Calculated properties

OFR2 predicts that Hf<sub>5</sub>Si (No. 155) has a unit cell volume (hexagonal axes) of 362.1 Å³ and a number of formula units Z of 3.
r²SCAN+U gives CoFeF<sub>6</sub> (No. 14) a unit cell volume (Z = 2) of 202.9 Å³ and a volume per atom of 12.68 Å³.
DFT (PBE) predicts that Al<sub>3</sub>GaO<sub>6</sub> (No. 8) has a volume of the unit cell of 200.6 Å³ and a number of atoms in the cell of 20.
MACE-MPA-0 (machine-learned potential) predicts that SnGe<sub>5</sub>N<sub>8</sub> (No. 82) has a cell volume (28 atoms) of 347.3 Å³.